Calculated properties

Within r2SCAN+SOC, Pt₃Ag₂Cu [P3̄m1] (+2% strain along the [112̄0] axis, no transverse cell relaxation) is found to have a calculated VBM–CBM gap of 0.0 eV.